Simulation summary

formula, space group, functional, first-stage gravimetric sulfur release capacity [%]
Rb2CuVS4, Fddd, r2SCAN+rVV10, 7.3